DFT results

Task: estimate the r2SCAN+U result for RuPuAgO6 (C2/c).
Answer: formation energy -1.62 eV/atom

Task: estimate the r2SCAN+rVV10 result for C15H15FN2O3 (P-1).
Answer: volume 9.0 Å³/atom

Task: estimate the HISS result for InY2P (11-20) (R-3m) (5.8 Å thick film) (remark: doubtful: it includes the strain energy of another functional's geometry).
Answer: surface energy 1.25 J/m2

Task: estimate the HSE06 hybrid DFT result for ScBiS3 (001) (P2_1/m) (outermost layer S, subsurface Bi, from the bulk band edges).
Answer: surface ionization energy 6.22 eV

Q: What does HSE06 hybrid DFT give for GaIr4La2Ge3 (P-4m2)?
A: The density of states within about 0.2 eV of the Fermi level is 0.512 states/eV per atom.

Q: What does DFT-LDA give for AlGaIn2P4 (P-4m2)?
A: The volume is 22.2 Å³/atom.

Q: What does r2SCAN meta-GGA give for Ni4Ca3Si2 (C2/m)?
A: The elastic constant (C44) is 58.3 GPa, the elastic constant (C55) is 21.2 GPa, the elastic constant (C66) is 28.1 GPa, the elastic constant (C15) is -9.5 GPa, the elastic constant (C25) is 6.6 GPa and the elastic constant (C35) is 7.4 GPa.

Task: estimate the HSE06 hybrid DFT result for Au3TaTe4 (P-43m).
Answer: electronic permittivity 8.64, refractive index 2.94, birefringence 0.000, reflectance below the gap 0.242 and electronic polarisability 41.1 Å³ per formula unit